We ran DSH on PNO [#9] (+3% (001) biaxial strain) and found that its computed lowest direct bandgap is 8.865 eV.

We ran DD-r²SCANH on ordered Al0.8Ga0.2P [#82] (in the Al4GaAs5 lattice) and found that its computed lowest direct bandgap is 3.065 eV.

We ran HSE06 on In2Ga3BP6 [#25] (in the In2Ga3BAs6 lattice) and found that its computed lowest direct bandgap is 1.111 eV.

We ran HSE06+D3(BJ) on LaIBr2 [#36] ([100] axis strained uniaxially by +1%) and found that its computed lowest direct bandgap is 3.594 eV, its strain energy per atom is 0.509 meV/atom and its longitudinal stress in uniaxial tension (+) or compression (−) is 0.495 GPa.

When Ba4BiAsO8 [Cmmm] is calculated with evGW0@PBEsol, the computed lowest direct bandgap is 3.321 eV.